1. tetragonal Ta₂WRu (P4/mmm): MACE-MPA-0 (machine-learned potential) lowest Γ-point phonon frequency excluding acoustic modes (imaginary reported as negative) 110.5 1/cm
2. chalcopyrite AgAlTe₂: PBE lowest Γ-point phonon frequency excluding acoustic modes (imaginary reported as negative) 32.54 1/cm
3. hexagonal MgAuSn (P6₃mc): r2SCAN lowest Γ-point phonon frequency excluding acoustic modes (imaginary reported as negative) 40.74 1/cm
4. trigonal NiRuAl (P3m1), lattice fixed to that of NiCuAl: PBEsol lowest Γ-point phonon frequency excluding acoustic modes (imaginary reported as negative) 129.5 1/cm
5. tetragonal NbRuRhAl (P4mm): PBEsol lowest Γ-point phonon frequency excluding acoustic modes (imaginary reported as negative) 134.3 1/cm
6. 2H-SnS₂, under biaxial strain of -1% in the (0001) plane: LDA lowest Γ-point phonon frequency excluding acoustic modes (imaginary reported as negative) 209.3 1/cm
7. rock-salt ZrC, under biaxial strain of +1.5% in the (001) plane: PBEsol lowest Γ-point phonon frequency excluding acoustic modes (imaginary reported as negative) 396.5 1/cm, ab-plane electron-phonon resistivity at 300 K 18.73 μΩ-cm, e-ph resistivity at 300 K (I ∥ c) 17.07 μΩ-cm, dimensionless electron–phonon coupling λel-ph 0.188, mean free path of electrons at 300 K 19.61 nm [measured: unstrained ZrC (Fm-3m): resistivity = 63 μΩ cm (298 K), resistivity = 64 μΩ cm (ceramic, 293 K, sintered body)]
8. hexagonal WVN₂ (P6̄m2): PBEsol lowest Γ-point phonon frequency excluding acoustic modes (imaginary reported as negative) 212.7 1/cm, ab-plane electron-phonon resistivity at 300 K 14.37 μΩ-cm, e-ph resistivity at 300 K (I ∥ c) 10.98 μΩ-cm, dimensionless electron–phonon coupling λel-ph 0.403, mean free path of electrons at 300 K 6.882 nm
9. HfTaNbN3 (I4mm): PET-MAD-S 1.6 (machine-learned potential) lowest Γ-point phonon frequency excluding acoustic modes (imaginary reported as negative) 101.5 1/cm
10. NbWCN (Pmm2), -3% biaxial strain in the (010) plane: r2SCAN lowest Γ-point phonon frequency excluding acoustic modes (imaginary reported as negative) 213.2 1/cm
11. tetragonal InGaAl₂N₄ (I4̄): PBEsol lowest Γ-point phonon frequency excluding acoustic modes (imaginary reported as negative) 175.2 1/cm, directionally averaged lattice thermal conductivity κL at 300 K 58.75 W/(m·K), phonon thermal conductivity perpendicular to the c-axis at 300 K 60.44 W/(m·K), κL along the c axis at 300 K 55.38 W/(m·K), directionally averaged lattice thermal conductivity at 300 K without isotope scattering 60.00 W/(m·K)
12. hexagonal TiWRuC (P6₃mc): PBEsol lowest Γ-point phonon frequency excluding acoustic modes (imaginary reported as negative) 41.51 1/cm, ab-plane electron-phonon resistivity at 300 K 31.91 μΩ-cm, e-ph resistivity at 300 K (I ∥ c) 53.19 μΩ-cm, dimensionless electron–phonon coupling λel-ph 0.687, mean free path of electrons at 300 K 2.807 nm
13. hexagonal TiWAlC (P6₃mc): r2SCAN lowest Γ-point phonon frequency excluding acoustic modes (imaginary reported as negative) 71.60 1/cm, ab-plane electron-phonon resistivity at 300 K 19.43 μΩ-cm, e-ph resistivity at 300 K (I ∥ c) 90.34 μΩ-cm, dimensionless electron–phonon coupling λel-ph 0.423, mean free path of electrons at 300 K 6.410 nm
14. rhombohedral K₂MgC₂O₆ (R3̄m): PBEsol lowest Γ-point phonon frequency excluding acoustic modes (imaginary reported as negative) 71.15 1/cm
15. trigonal SiS₂ (P3₁21): PBEsol lowest Γ-point phonon frequency excluding acoustic modes (imaginary reported as negative) 58.30 1/cm
16. trigonal PtTe₂ (P3̄m1), under biaxial strain of -1% in the (101̄0) plane: PBE+D3(BJ) lowest Γ-point phonon frequency excluding acoustic modes (imaginary reported as negative) 104.2 1/cm
17. tetragonal Sc₂BGe₂ (I4/mmm): PET-OMAD-S (machine-learned potential) lowest Γ-point phonon frequency excluding acoustic modes (imaginary reported as negative) -94.44 1/cm
18. WRuN (P4/nmm): PBEsol lowest Γ-point phonon frequency excluding acoustic modes (imaginary reported as negative) 82.54 1/cm
19. TaAg3 (Pm-3m): r2SCAN lowest Γ-point phonon frequency excluding acoustic modes (imaginary reported as negative) 65.04 1/cm
20. HfSe2O6 (P21/c): PBE lowest Γ-point phonon frequency excluding acoustic modes (imaginary reported as negative) 25.39 1/cm
21. rhombohedral Ru₅Ir (R32): r2SCAN lowest Γ-point phonon frequency excluding acoustic modes (imaginary reported as negative) 156.2 1/cm
22. rhombohedral LiBiO₂ (R3̄m): PBE lowest Γ-point phonon frequency excluding acoustic modes (imaginary reported as negative) -179.5 1/cm
23. L12 LaPd3 (Pm-3m): PET-OMAD-S (machine-learned potential) lowest Γ-point phonon frequency excluding acoustic modes (imaginary reported as negative) 100.1 1/cm
24. B3 BeS, -2% uniaxial deformation along [001]: PBE lowest Γ-point phonon frequency excluding acoustic modes (imaginary reported as negative) 562.0 1/cm, average electronic part of the relative permittivity 5.279, orientationally averaged refractive index in the long-wavelength limit 2.297, linear birefringence (e-ray index minus o-ray index) -0.018
25. delafossite AgInO₂: PBEsol lowest Γ-point phonon frequency excluding acoustic modes (imaginary reported as negative) 84.17 1/cm, directionally averaged lattice thermal conductivity κL at 300 K 18.95 W/(m·K), phonon thermal conductivity perpendicular to the c-axis at 300 K 16.46 W/(m·K), κL along the c axis at 300 K 23.93 W/(m·K), directionally averaged lattice thermal conductivity at 300 K without isotope scattering 19.04 W/(m·K)
26. hcp Re, under biaxial strain of -1.2% in the (0001) plane: r2SCAN lowest Γ-point phonon frequency excluding acoustic modes (imaginary reported as negative) 56.79 1/cm
27. CaF2-type NiSi₂, pressure: 2 GPa: LDA lowest Γ-point phonon frequency excluding acoustic modes (imaginary reported as negative) 321.0 1/cm
28. trigonal Pb₂CdSTe₂ (P3̄m1): PET-OMAD-S (machine-learned potential) lowest Γ-point phonon frequency excluding acoustic modes (imaginary reported as negative) 45.97 1/cm
29. rhombohedral ordered AlAs₀.₅P₀.₅ (R3̄m): r2SCAN lowest Γ-point phonon frequency excluding acoustic modes (imaginary reported as negative) 129.6 1/cm
30. wurtzite MgSe (P6₃mc), pressure: 6 GPa: PBEsol lowest Γ-point phonon frequency excluding acoustic modes (imaginary reported as negative) 41.69 1/cm, directionally averaged lattice thermal conductivity κL at 300 K 4.340 W/(m·K), phonon thermal conductivity perpendicular to the c-axis at 300 K 3.834 W/(m·K), directionally averaged lattice thermal conductivity at 300 K without isotope scattering 4.416 W/(m·K)
31. AuGa2 (Fm-3m), -2.4% uniaxial strain along [001]: r2SCAN lowest Γ-point phonon frequency excluding acoustic modes (imaginary reported as negative) 134.3 1/cm
32. cubic Cu₃SbTe₄ (P4̄3m): LDA lowest Γ-point phonon frequency excluding acoustic modes (imaginary reported as negative) 47.31 1/cm